1. Mg3HgTe4 in P-43m: PBEsol+D3 (remark: without LO-TO splitting) highest optical phonon frequency at Γ 280 1/cm
2. F₆IrSr in #2: r2SCAN meta-GGA band-gap shift per unit pressure -20.0 meV/GPa, computed band-gap deformation potential dE_g/d ln V 1.03 eV, computed dE_g^dir/d ln V 0.54 eV, d ln M/d ln V 0.02, bulk modulus 51.5 GPa
3. Fe₂MnNi(112̄0) in #166, 4.9-Å-thick slab: MEAM (force field) surface energy γ 2.00 J/m^2
4. ClSe₃Tl in #160: r2SCAN meta-GGA lowest Γ-point phonon frequency excluding acoustic modes (imaginary reported as negative) -32.98 1/cm, average electronic part of the relative permittivity 5.420, polarization-averaged long-wavelength refractive index 2.328
5. FeNi2Pt in I-4m2: r2SCAN meta-GGA ⟨V_Bader⟩(Fe) 9.9 Å3, ⟨V_Bader⟩(Ni) 10.8 Å3, ⟨V_Bader⟩(Pt) 17.5 Å3
6. IrO₆PdTe in #163: r2SCAN meta-GGA (ρλ)_max (worst transport axis) 50.2 ×10⁻¹⁶ Ω m², spin polarization of the current 100 %
7. In₂MoO₆ in #136: r2SCAN+U B0 190 GPa
8. (C₄H₄N₂)(C₂I₂) in #2, (011)-oriented surface: r2SCAN+rVV10 surface energy γ 0.14 J/m^2
9. Se₂Si in #14, manganese dopant on a silicon site, site 4e, (x, y, z) = (0.34, 0.15, 0.72), μ limit with the lowest defect E_form: r2SCAN+rVV10 with HSE06 band edges formation energy (charge -1, Fermi level at VBM) 2.32 eV, formation energy (charge -2, Fermi level at VBM) 4.67 eV
10. LiMg₂Tl in #225: r2SCAN meta-GGA unscreened Drude ħω_p 4.07 eV, lowest-energy plasmon 10.85 eV, fraction of incident sunlight absorbed by an opaque specimen 34 %, visible light transmission (VLT) through a 10 nm film 6 %, average interband dielectric loss factor ε″ over the 800–2500 nm band 25
11. ordered NbCoSi₀.₂₅Ge₀.₇₅ in #215: GGA-PBEsol static dielectric constant 33.5
12. Cl₆CsSbZn in #149: GGA-PBEsol lowest Γ-point phonon frequency excluding acoustic modes (imaginary reported as negative) 19.69 1/cm, average electronic part of the relative permittivity 3.205, polarization-averaged long-wavelength refractive index 1.790, linear birefringence (e-ray index minus o-ray index) -0.210
13. F₆PdSr in #148: r2SCAN meta-GGA heat of formation -2.54 eV per atom
14. FeTe₂Ti in #53: r2SCAN+rVV10 Vzz(Fe) 8.15 ×10²¹ V/m², EFG asymmetry parameter η at the Fe site 0.25, Vzz(Ti) 5.11 ×10²¹ V/m², EFG asymmetry parameter η at the Ti site 0.22, absolute value of the nuclear quadrupole coupling constant of titanium 30.5 MHz, max. NQR freq. (Ti) 6.51 MHz
15. interface between Ag(001) and polar orthorhombic hafnia-structured ZrO₂(210): r2SCAN+rVV10 with HSE06 band edges n-SBH 2.00 eV
16. MoO₁₂Se₃Y₂ in #2, vanadium dopant on a molybdenum site: r2SCAN with HSE06 band edges E_ZPL (electron capture, initial charge 0) 2.92 eV, structural relaxation energy after a defect of charge 0 captures an electron 0.95 eV, average phonon energy for electron capture in charge state 0 65 meV, lower limit of the Huang-Rhys parameter for electron capture at q = 0 14.7, classical electron capture barrier for charge state 0 1.02 eV, emission peak energy for radiative electron capture in charge state 0 1.97 eV
17. CeCsS₂ in #166: r2SCAN+rVV10 B/G 1.79, longitudinal sound velocity 4.05 km s⁻¹, transverse sound velocity 2.29 km s⁻¹, average speed of sound 2.55 km s⁻¹, TD 240 K, κph,min 0.48 W m⁻¹ K⁻¹
18. WCo2Rh in Cmcm: r2SCAN meta-GGA electronic density of states at the Fermi level N(EF) 0.51 per eV per atom
19. Na₂O₄SiZn in #7, at 300 kelvin: r2SCAN meta-GGA 50% quantile of the κL-weighted phonon frequency distribution for a 100 nm grain size 66 1/cm, 90% quantile of the κL-weighted phonon frequency distribution for a 100 nm grain size 165 1/cm
20. Ca₃GaIn₂Mg₃ in #189: r2SCAN meta-GGA elastic constant C11 62.8 GPa, elastic constant C12 17.6 GPa, elastic constant C13 42.0 GPa, elastic constant C33 30.5 GPa, elastic constant C44 42.4 GPa
21. Co₂FeSn in #123, under biaxial strain of -0.8% in the (001) plane: GGA-PBEsol unit-cell parameter a 4.026 Å, c-axis lattice parameter 3.165 Å, density 9.466 g/cc, average distance from each atom to its closest neighbor 2.560 Å, shortest bond length from Fe to its first coordination sphere 2.560 Å, maximum first-shell bond length around iron 3.165 Å
22. Xe in #225, under an applied pressure of 4 GPa: HSE06+D3 electron band mass 0.44 m_0
23. ordered W₀.₅Mo₀.₅TeS in #187, at 600 kelvin: r2SCAN+rVV10 frequency ω at which the normalized cumulative κL reaches 50% 83 1/cm, frequency ω at which the normalized cumulative κL reaches 90% 127 1/cm
24. Ag₂Ba₅Ir in #15: r2SCAN meta-GGA electronic density of states at the Fermi level N(EF) 0.56 per eV per atom